Calculated properties

Pd4Ni (space group No. 139) | r2SCAN | cell volume: 141.6 Å³ | number of atoms in the cell: 10
LiTiRhPb (space group F-43m) | AM05 | unit cell volume (16 atoms): 251.7 Å³
Rb2Te3 (space group No. 71) | r2SCAN+rVV10 | volume of the conventional unit cell (10 atoms): 390.5 Å³
Al3BiTe2 (space group No. 139) | vdW-DF3-opt1 | unit cell volume: 300.7 Å³ | number of formula units Z: 2
MgAl2TiO6 (space group No. 4) | r2SCAN | volume of the conventional unit cell: 395.6 Å³ | number of formula units Z: 4 | volume per atom: 9.890 Å³
NiSn (space group No. 194) | HSE06 | unit cell volume: 67.55 Å³ | number of formula units Z: 2
Co5Ga4Al (space group P4/mmm) | r2SCAN | volume of the unit cell: 114.5 Å³ | number of formula units Z: 1
CdTe | WC | volume of the unit cell: 271.1 Å³ | number of formula units Z: 4
K2NaH2F (space group No. 63) | MS0 | cell volume V (Z = 4): 444.1 Å³
SrAu2Sn2 (space group I4/mmm) | TPSS | cell volume: 255.5 Å³ | number of atoms in the cell: 10 | volume per atom: 25.55 Å³
D022 VAl3 | HSE06 | volume of the conventional unit cell (Z = 2): 115.0 Å³
TiPd4 (space group I4/m) | MACE-MPA-0 (machine-learned potential) | cell volume: 152.9 Å³ | number of atoms in the cell: 10
Ta2Co3Ge (space group No. 194) | r2SCAN | volume of the unit cell (12 atoms): 155.3 Å³
ε-NiIn (space group P6/mmm) | r2SCAN | unit cell volume: 102.1 Å³ | number of formula units Z: 3 | volume per atom: 17.02 Å³
BaPt4Mg (space group No. 216) | MS-PBEl | unit cell volume: 454.9 Å³ | number of atoms in the cell: 24
MoReP2 (space group No. 26) | revTPSS | volume of the conventional unit cell: 110.4 Å³ | number of formula units Z: 2